With DFT (PBE), we obtain for NaLaTi2O6 (sodium lanthanum titanate) [#74] a conventional cell volume (40 atoms) of 531.2 Å³.